Simulation summary

## ordered Hf$_{0.75}$Ti$_{0.25}$C [#123]
PET-MAD-S 1.6 (machine-learned potential) results
volume of the unit cell: 95.92 Å³
number of atoms in the cell: 8

## TiTe2 [P63mc]
rVV10 results
cell volume: 170.3 Å³
number of atoms in the cell: 6

## ZrCuIn [#216]
r²SCAN results
cell volume: 238.4 Å³
number of atoms in the cell: 12

## V2PdAg [C2/m]
r²SCAN results
unit cell volume (8 atoms): 115.6 Å³

## HfV$_3$ [#129]
HISS+SOC results
remark: doubtful: it relaxed to a cell whose proportions differ from the given one's by over 8%
cell volume (8 atoms): 123.9 Å³

## ordered Sc$_2$AgZn$_{0.25}$Cd$_{0.75}$ [#42]
r²SCAN results
conventional cell volume (64 atoms): 1313 Å³

## Ti$_3$W$_5$O$_{16}$ [#1]
r²SCAN results
volume of the conventional unit cell (24 atoms): 241.8 Å³

## Ni$_7$PtCu [#42]
SevenNet-l3i5 (machine-learned potential) results
unit cell volume (Z = 4): 412.6 Å³
volume per atom: 11.46 Å³

## CsCl-type LaIn
HSE results
volume of the unit cell: 61.73 Å³
number of atoms in the cell: 2

## Co2NiAl9 [Immm]
r²SCAN results
volume of the conventional unit cell: 1368 Å³
number of atoms in the cell: 96
volume per atom: 14.25 Å³

## thallium(I) sulfide [#146]
GGA-PBE results
cell volume (hexagonal axes, 81 atoms): 2671 Å³

## wolframite-type scandium niobate [#13]
LDA results
conventional cell volume (Z = 2): 133.0 Å³

## cubic SRO [#221]
SevenNet-l3i5 (machine-learned potential) results
remark: not the ground state
cell volume V: 63.27 Å³
number of atoms in the cell: 5

## lanthanum disilicate [#96]
r²SCAN results
volume of the unit cell: 612.2 Å³
number of formula units Z: 4

## orthorhombic indium monosulfide [#58]
r2SCAN+rVV10 results
volume of the conventional unit cell: 189.4 Å³
number of atoms in the cell: 8

## ordered CsNa$_{1.5}$Li$_{0.5}$Sb$_{0.5}$As$_{0.5}$ [#6]
r2SCAN+D3(BJ) results
conventional cell volume: 269.1 Å³
number of atoms in the cell: 8